DFT results

When La2CuPtO6 (P2_1/c, monoclinic) is calculated with r2SCAN (remark: elastically unstable), the elastic stiffness constant C46 is -5.2 GPa.

When Cd2SnSiAs4 (I-4, tetragonal) is calculated with r2SCAN+rVV10, the elastic stiffness constant C16 is 0.6 GPa.